Computed values

## strontium manganese molybdenum oxide (Sr₂MnMoO₆) in I4/m, #87
r²SCAN+U and HSE06 results
band center of the strongest IR absorption: 557 cm^-1
highest infrared intensity among the vibrational modes: 3976 km/mol
IR intensity summed over all modes: 13506 km/mol
highest LO frequency of the IR-active modes: 778 cm^-1

## 6H-Ru₂HoBa₃O₉
r²SCAN and HSE06 results
band center of the strongest IR absorption: 603 cm^-1
highest infrared intensity among the vibrational modes: 4245 km/mol
IR intensity summed over all modes: 16621 km/mol
highest LO frequency of the IR-active modes: 735 cm^-1

## MgLa₂SiO₆ in R3̄, #148
DFT (r2SCAN) results
band center of the strongest IR absorption: 181 cm^-1
highest infrared intensity among the vibrational modes: 2142 km/mol
IR intensity summed over all modes: 9034 km/mol
highest LO frequency of the IR-active modes: 757 cm^-1

## MnSc2Se4 in Fd-3m
r²SCAN and PBEsol+U results
band center of the strongest IR absorption: 188 cm^-1
highest infrared intensity among the vibrational modes: 1681 km/mol
IR intensity summed over all modes: 3133 km/mol
highest LO frequency of the IR-active modes: 298 cm^-1

## bismuth indium sulfide (BiIn₃S₄) in Cc, #9
r²SCAN+rVV10 and r²SCAN results
band center of the strongest IR absorption: 196 cm^-1
highest infrared intensity among the vibrational modes: 598 km/mol
IR intensity summed over all modes: 3574 km/mol
highest LO frequency of the IR-active modes: 315 cm^-1

## Sr4HfO6 in R-3c
DFT (r2SCAN) results
band center of the strongest IR absorption: 258 cm^-1
highest infrared intensity among the vibrational modes: 1676 km/mol
IR intensity summed over all modes: 8114 km/mol
highest LO frequency of the IR-active modes: 562 cm^-1

## NiMgP₂O₇ in C2, #5
PBEsol+U results
band center of the strongest IR absorption: 1051 cm^-1
highest infrared intensity among the vibrational modes: 1906 km/mol
IR intensity summed over all modes: 8625 km/mol
highest LO frequency of the IR-active modes: 1203 cm^-1

## hafnium titanium sulfide (HfTi₂S₆) in P3̄1m, #162
r²SCAN+rVV10 and r²SCAN results
band center of the strongest IR absorption: 121 cm^-1
highest infrared intensity among the vibrational modes: 7376 km/mol
IR intensity summed over all modes: 10816 km/mol
highest LO frequency of the IR-active modes: 377 cm^-1